Simulation summary

* orthorhombic SnZnCu2Se4 (space group Pmm2, orthorhombic), temperature: 600, doping: 20: a constant relaxation time in r2SCAN with spin-orbit coupling constant-relaxation-time thermoelectric power for 10²⁰ electrons/cm³ at 600 K -122 uV/K, thermopower at 600 K for hole doping of 10²⁰ cm⁻³ within the constant scattering time approximation 149 uV/K
* rhombohedral Sn2SrAs2 (space group R-3m, rhombohedral), temperature: 600, doping: 20: a constant relaxation time in r2SCAN with spin-orbit coupling constant-relaxation-time thermoelectric power for 10²⁰ electrons/cm³ at 600 K -202 uV/K, thermopower at 600 K for hole doping of 10²⁰ cm⁻³ within the constant scattering time approximation 117 uV/K